Computed values

Within LAK, Eu3In2P4 in Pnnm is found to have a cell volume V (18 atoms) of 476.3 Å³.